Formula	Symmetry	Method	Result
sodium beta-alumina (NaAl11O17)	-	optB86b-vdW	volume of the conventional unit cell (58 atoms) 622.9 Å³
BPO4	F-43m	MACE-MPA-0 (machine-learned potential)	volume of the conventional unit cell 321.9 Å³; number of formula units Z 4; volume per atom 13.41 Å³
Mo3Rh2Ni	P-6m2	PBEsol	volume of the conventional unit cell (Z = 1) 83.30 Å³
SrY2O4	Pnma, orthorhombic	HSE12s	volume of the conventional unit cell (Z = 4) 404.1 Å³; volume per atom 14.43 Å³
stannite-type Cu2ZnSiS4	-	PBEsol	volume of the conventional unit cell (Z = 2) 280.7 Å³; volume per atom 17.54 Å³
GdBrCl	R3m, rhombohedral	r²SCAN+rVV10	volume of the conventional unit cell (hexagonal axes) 250.7 Å³; number of formula units Z 3
CoSnO3	R-3	rigid-ion Morse (force field)	volume of the conventional unit cell (hexagonal axes, Z = 6) 344.7 Å³
La2CePt3Sn3	Amm2	r²SCAN	volume of the conventional unit cell 426.6 Å³; number of formula units Z 2
K3SeO4F	I4/mcm, tetragonal	PBEsol	volume of the conventional unit cell (Z = 4) 601.5 Å³
InGa3S6	Pnma, orthorhombic	r²SCAN+rVV10	volume of the conventional unit cell (40 atoms) 876.0 Å³
Cs2Ca6Au2SnSb3	P4mm, tetragonal	r²SCAN+rVV10	volume of the conventional unit cell 457.0 Å³; number of formula units Z 1
Nb2Co	I4/mcm, tetragonal	LDA	volume of the conventional unit cell 178.8 Å³; number of formula units Z 4
CoBeSi	I4mm, tetragonal	r²SCAN	volume of the conventional unit cell 58.32 Å³; number of atoms in the cell 6
NaSr2UF8	I4/mmm, tetragonal	r²SCAN+U	volume of the conventional unit cell (Z = 2) 376.6 Å³
NiCoO2	R-3m, rhombohedral	r²SCAN+U	volume of the conventional unit cell (hexagonal axes) 116.8 Å³; number of atoms in the cell 12
TiNbRu3Al	Amm2, orthorhombic	HSE06	volume of the conventional unit cell 172.3 Å³; number of atoms in the cell 12